tetragonal BaBi2Ca2O7 [I4/mmm, no. 139] | DFT-r2SCAN | V_zz(Ba) -3.85 ×10²¹ V/m² | quadrupole asymmetry parameter for barium 0.00 | magnitude of e²qQ/h at the Ba site 22.0 MHz | max. NQR freq. (Ba) 11.0 MHz | V_zz(Ca) 3.73 ×10²¹ V/m² | quadrupole asymmetry parameter for calcium 0.00
monoclinic CsH3KLi [P21/m, no. 11] | DFT-r2SCAN | V_zz(Cs) -8.61 ×10²¹ V/m² | quadrupole asymmetry parameter for cesium 0.22 | magnitude of e²qQ/h at the Cs site 0.714 MHz | max. NQR freq. (Cs) 0.152 MHz | V_zz(K) 1.19 ×10²¹ V/m² | quadrupole asymmetry parameter for potassium 0.80
hexagonal AlHf4N3 [P63/mmc, no. 194] | DFT-r2SCAN | V_zz(Al) -4.44 ×10²¹ V/m² | quadrupole asymmetry parameter for aluminum 0.00 | magnitude of e²qQ/h at the Al site 15.7 MHz | max. NQR freq. (Al) 4.72 MHz
monoclinic Au6MgMn [C2/m, no. 12] | DFT-r2SCAN | V_zz(Mg) -0.11 ×10²¹ V/m² | quadrupole asymmetry parameter for magnesium 0.82 | magnitude of e²qQ/h at the Mg site 0.522 MHz | max. NQR freq. (Mg) 0.142 MHz
monoclinic Ac2Cs2PaS6 [C2/m, no. 12] | r2SCAN+rVV10 | V_zz(Cs) -9.69 ×10²¹ V/m² | quadrupole asymmetry parameter for cesium 0.16 | magnitude of e²qQ/h at the Cs site 0.803 MHz | max. NQR freq. (Cs) 0.172 MHz | V_zz(Ac) 20.3 ×10²¹ V/m² | quadrupole asymmetry parameter for actinium 0.05
orthorhombic Bi2CsGaRb2 [Ibam, no. 72] | r2SCAN+rVV10 | V_zz(Bi) -57.7 ×10²¹ V/m² | quadrupole asymmetry parameter for bismuth 0.43 | magnitude of e²qQ/h at the Bi site 589 MHz | max. NQR freq. (Bi) 96.6 MHz
Pd6AuSb [P-6m2] | DFT-r2SCAN | V_zz(Sb) -1.50 ×10²¹ V/m² | quadrupole asymmetry parameter for antimony 0.00 | magnitude of e²qQ/h at the Sb site 19.7 MHz | max. NQR freq. (Sb) 5.91 MHz
hexagonal Au3MgPd3 [P63/m, no. 176] | DFT-r2SCAN | V_zz(Mg) 0.25 ×10²¹ V/m² | quadrupole asymmetry parameter for magnesium 0.00 | magnitude of e²qQ/h at the Mg site 1.21 MHz | max. NQR freq. (Mg) 0.364 MHz | V_zz(Pd) 2.23 ×10²¹ V/m²
tetragonal Al2Ru2Sc [P4/mbm, no. 127] | DFT-r2SCAN | V_zz(Sc) 2.70 ×10²¹ V/m² | quadrupole asymmetry parameter for scandium 0.00 | magnitude of e²qQ/h at the Sc site 14.4 MHz | max. NQR freq. (Sc) 3.08 MHz | V_zz(Ru) -11.0 ×10²¹ V/m² | quadrupole asymmetry parameter for ruthenium 0.00
cubic Ag4LaMg [F-43m, no. 216] | DFT-r2SCAN | V_zz(La) 0.00 ×10²¹ V/m² | V_zz(Mg) 0.00 ×10²¹ V/m² | V_zz(Ag) -7.28 ×10²¹ V/m² | quadrupole asymmetry parameter for silver 0.00
tetragonal Al8Fe4Np [I4/mmm, no. 139] | DFT-r2SCAN | V_zz(Fe) -3.45 ×10²¹ V/m² | quadrupole asymmetry parameter for iron 0.20
orthorhombic CPuRu2Si [Cmcm, no. 63] | DFT-r2SCAN | V_zz(Ru) -6.24 ×10²¹ V/m² | quadrupole asymmetry parameter for ruthenium 0.42 | magnitude of e²qQ/h at the Ru site 69.4 MHz | max. NQR freq. (Ru) 20.2 MHz | V_zz(Si) 1.61 ×10²¹ V/m² | quadrupole asymmetry parameter for silicon 0.09
trigonal PbS2Tl2 [P-3m1, no. 164] | r2SCAN+rVV10 | V_zz(Tl) -9.87 ×10²¹ V/m² | quadrupole asymmetry parameter for thallium 0.00 | V_zz(S) -0.60 ×10²¹ V/m² | quadrupole asymmetry parameter for sulfur 0.00 | magnitude of e²qQ/h at the S site 1.01 MHz
Ag4SnP10 [R3m] | DFT-r2SCAN | V_zz(Sn) -11.8 ×10²¹ V/m² | quadrupole asymmetry parameter for tin 0.00
Ag2CdSiTe3Se [Cm] | r2SCAN+rVV10 | V_zz(Se) 24.4 ×10²¹ V/m² | quadrupole asymmetry parameter for selenium 0.35
rhombohedral B6Ir12Sr [R-3m, no. 166] | DFT-r2SCAN | V_zz(Sr) -4.66 ×10²¹ V/m² | quadrupole asymmetry parameter for strontium 0.00 | magnitude of e²qQ/h at the Sr site 34.3 MHz | max. NQR freq. (Sr) 5.72 MHz | V_zz(B) -0.55 ×10²¹ V/m² | quadrupole asymmetry parameter for boron 0.84